PET-OMat-S (machine-learned potential) run on Gd₂Si₂O₇ (gadolinium disilicate) (C2/m, No. 12), 5 GPa finished: lowest zone-center optical phonon frequency (negative if imaginary) = 71.31 1/cm
DFT (LDA) run on V₂WNb₂ intermetallic (R3̄m, No. 166) finished: theoretical E_gap = 0.00 eV